When orthorhombic Na6Cs3SbAs2O12 [No. 23] is calculated with SCAN+rVV10, the computed energy band gap is 3.3 eV. We ran r²SCAN on rhombohedral RuCdTl2O6 [No. 146] and found that its net spin moment is 0.2 μ_B/atom. We ran HSE06 on Sb on Al's site in amorphous MgAl2O4 (mean over sites) (remark: this method failed its lab check; a learned potential made the glass; often metastable) and found that its acceptor ionization energy (-1/0) is 4.89 eV and its acceptor level (-1/0) below Ec is 0.29 eV. When B6H10 [Cmc21] is calculated with r2SCAN+rVV10, the elastic shear modulus is 4.0 GPa, the modulus of elasticity is 10.4 GPa, the Poisson's ratio σ is 0.28, the ρ_calc is 0.89 g cm⁻³, the bulk modulus under hydrostatic loading is 8.0 GPa and the universal anisotropy index A^U is 0.54. Measurements on B6H10 (orthorhombic) find a density of 0.86 g/cm³ (solid, below its melting point). When Rb3ScO3 [C2/m] is calculated with HSE06, the computed energy band gap is 4.0 eV. We ran r²SCAN on TaVGe2 [Cmcm] and found that its net spin moment is 0.0 μ_B/atom. We ran r²SCAN on Mg5Pd4Ga [P4/mmm] and found that its color coordinate L* is 88, its CIELAB a* is -1, its b* is 10 and its C*ab is 10. When monoclinic Ni3Zn2O8 [No. 12] is calculated with r2SCAN+U, the highest lattice vibrational frequency is 730 cm⁻¹, the highest zone-center longitudinal optical phonon frequency is 722 cm⁻¹, the ⟨ωph⟩ is 422 cm⁻¹, the Debye characteristic temperature from the first moment of the phonon spectrum is 810 K, the width of the widest forbidden frequency range between phonon bands is 0 cm⁻¹ and the vibrational zero-point energy is 78.5 meV/atom. When a Tl3Ni gate electrode on a-SiO2 is calculated with r2SCAN with HSE06 band edges (remark: a learned potential made the glass; doubtful), the hole injection barrier is 5.542 eV. We ran r2SCAN+rVV10 on hexagonal Zn2CuIrBa4 [No. 187] and found that its bulk modulus B0 is 20 GPa. When trigonal CsMoS2O8 [No. 147] is calculated with r2SCAN+U, the C15 is -2.7 GPa. When tetragonal ZnRhZrSc [No. 99] is calculated with r²SCAN, the average volume per atom is 18 A^3/atom.